Sc2PdSi2, (100) film, about 13 Å thick (on the ordered crystal's own axes), with Lu for the outermost Sc by r²SCAN → work function 3.4 eV
Ta5Nb2Ni6 intermetallic, (10-11)-oriented slab, approximately 8 Å thick, indexed in the ordered unit cell, with Ti on the outermost Nb sites by r²SCAN (remark: doubtful) → work function 4.3 eV
tantalum nickel phosphide Ta5Ni4P4 (I4/m), (100) face, half a plane of Ta termination above P by r²SCAN → work function 4.4 eV
α′-Ag3In (Pm-3m), (111) surface, 4.8 Å film by r²SCAN → work function 4.3 eV
Ni2Si (Pnma), (001) surface, ending in Ni over Si by r²SCAN → work function 4.5 eV [measured: Ni2Si (Pnma): work function = 4.79 eV (polycrystal)]
potassium titanium selenide KTi5Se8 (C2/m), (40-1) face, Se termination above Ti by r²SCAN → work function 4.8 eV
orthorhombic TiNiSi(100) slab, Ni termination above Si by r²SCAN → work function 4.9 eV
HfAuIn (Cmcm), (001) surface, 8.4 Å film by optB86b-vdW → work function 4.1 eV